Simulation summary

Q: What does GGA-PBEsol give for ZnO (P3m1) (-1.2% biaxial strain in the (0001) plane)?
A: The wavenumber of the lowest-lying optical phonon at the Brillouin zone centre (negative if imaginary) is 53.61 cm^-1.

Q: What does r²SCAN+D3(BJ) give for the (100) surface of K2ZnF4 (I4/mmm) (10.2 Å film)?
A: The surface EA is 1.10 eV.